{"compound": "LiIrNiGa", "space_group": "F-43m", "method": "r2SCAN-L", "cell volume V (Z = 4) [Å³]": 196.6}
{"compound": "V2IrNi2Si4", "space_group": "P3m1", "method": "PET-OMat-S (machine-learned potential)", "cell volume V (9 atoms) [Å³]": 129.7, "volume per atom [Å³]": 14.41}
{"compound": "BaFe2P2I2", "space_group": "Immm", "method": "DFT-PBEsol", "remark": "doubtful: the cells may differ in a second way, such as a distortion that only some of them made, so their differences needn't come from the stated change", "conventional cell volume (14 atoms) [Å³]": 366.1, "volume per atom [Å³]": 26.15}
{"compound": "LuRu2", "space_group": "Fd-3m", "method": "rMS-RPBEl", "unit cell volume [Å³]": 408.9, "number of formula units Z": 8}
{"compound": "Hf2Ti2CN", "space_group": "Pm", "method": "r2SCAN+D3(BJ)", "unit-cell volume (Z = 1) [Å³]": 84.62, "volume per atom [Å³]": 14.10}
{"compound": "MoCu4", "space_group": "I4/m", "method": "hybrid DFT (HSE06)", "unit-cell volume [Å³]": 126.5, "number of formula units Z": 2}
{"compound": "Gd4O4SeS", "space_group": "C2/m", "method": "DFT (r2SCAN)", "cell volume (Z = 2) [Å³]": 352.2}
{"compound": "Heusler Co2MnGa", "space_group": "Fm-3m", "method": "DFT (r2SCAN)", "unit cell volume (16 atoms) [Å³]": 183.0, "volume per atom [Å³]": 11.44}